Simulation summary

| crystal | symmetry | system | theory | result |
|---|---|---|---|---|
| K5HBr4 | I4/mmm, #139 | - | r2SCAN+rVV10 shifted to the HSE06 gap | refractive index for 589 nm light polarised normal to the c axis 1.64; refractive index nc at 589 nm 1.63 |
| CsMnP2S7 | C2, #5 | - | r2SCAN+rVV10 | zz component of the Cs electric-field-gradient tensor in its principal axis system 6.79 ×10²¹ V/m²; EFG asymmetry parameter η at the Cs site 0.76; abs(CQ) for Cs 0.563 MHz; highest-frequency Cs NQR line 0.113 MHz; zz component of the Mn electric-field-gradient tensor in its principal axis system 2.34 ×10²¹ V/m²; EFG asymmetry parameter η at the Mn site 0.13 |
| Ti6GaAs2 | P-62m, #189 | - | DFT (PBEsol) | lowest optical phonon frequency at Γ (imaginary shown as negative) 117.7 cm⁻¹ |
| LiBa5GaN3F5 | Pnma, #62 | - | HSE06 hybrid DFT | calculated band gap 2.29 eV |
| Rb2Fe(SO4)2·6H2O | P21/c | - | HSE06 hybrid DFT | maximum magnitude of the atomic-sphere moment μ(Fe) 3.49 Bohr magnetons |
| RbNa5I6 | C2/m, #12 | - | r2SCAN+rVV10 | E_above_hull 20 meV/atom; cohesive energy per atom 2.76 eV per atom; density 3.76 g/cm³; formation energy with SOC -1.477 eV per atom |
| Ca4Ru2O9 | P21/c, #14 | - | r2SCAN meta-GGA | E_f -2.36 eV per atom |
| C6Te2F12 | P21/c, #14 | - | r2SCAN meta-GGA | K0 6 GPa |
| BaAuAlGe2 | I4mm, #107 | - | r2SCAN meta-GGA | resistivity–mean free path product along the worst axis 23.7 ×10⁻¹⁶ Ω m² |
| Ti2Co3NiSiGe3 | P1, #1 | +2% [100] uniaxial strain | DFT-LDA | mean density of states in a window of roughly ±0.2 eV centred on EF 0.814 states/eV per atom |
| C6H8N2O2 | P21/c, #14 | external pressure of 6 GPa | r2SCAN+D3(BJ) | first-shell C bond distance (max.) 1.466 Å; ΔV/V0 -18.18 % |
| Sr3SnBr4F4 | P4mm, #99 | - | r2SCAN meta-GGA | zz component of the Sn electric-field-gradient tensor in its principal axis system 3.54 ×10²¹ V/m²; EFG asymmetry parameter η at the Sn site 0.00 |
| Sc10O6Se9 | C2/m | - | r2SCAN+rVV10 | K0 95 GPa |
| Ca2Ni2Si | C2/c, #15 | - | r2SCAN meta-GGA | resistivity–mean free path product along the worst axis 56.5 ×10⁻¹⁶ Ω m² |
| CrSiSe3 | R-3, #148 | scheme: MBD-FI, parts: layers | HSE06+TS (on r2SCAN+rVV10's structures) | exfoliation energy from HSE06 with the Tkatchenko–Scheffler correction 21.8 meV Å⁻² |
| Ca3Ta2O8 | I41/a | - | HSE06 hybrid DFT | calculated direct band gap 5.89 eV; calculated Eg (with SOC) 5.86 eV; density 5.91 g/cm³; decomposition energy ΔEd (compound minus competing phases) 19 meV/atom |